- rubidium iridium oxide (Rb3IrO4) (I4/mmm): DFT (r2SCAN) atomisation energy per atom including spin-orbit effects 3.87 eV atom⁻¹
- alpha-W2YRbO8: DFT (r2SCAN) atomisation energy per atom including spin-orbit effects 6.33 eV atom⁻¹
- lanthanum tungsten nitride (LaWN3) (C2/c): DFT (r2SCAN) atomisation energy per atom including spin-orbit effects 6.34 eV atom⁻¹
- Ca2PtH4 (Pmmn): DFT (r2SCAN) atomisation energy per atom including spin-orbit effects 3.36 eV atom⁻¹
- YWB4 (Pbam): DFT (r2SCAN) atomisation energy per atom including spin-orbit effects 6.70 eV atom⁻¹
- LiHfO5P (C2/c): DFT (r2SCAN) atomisation energy per atom including spin-orbit effects 6.14 eV atom⁻¹
- hafnium oxide (HfO2) (Pbcn): DFT (r2SCAN) atomisation energy per atom including spin-orbit effects 7.66 eV atom⁻¹; vs experimental value: HfO2 (monoclinic, P21/c): cohesive energy 7.81 eV per atom (atomization enthalpy at 298 K, thermochemical cycle)
- Li2CrHf2S6 (C2/m): DFT (r2SCAN) atomisation energy per atom including spin-orbit effects 4.88 eV atom⁻¹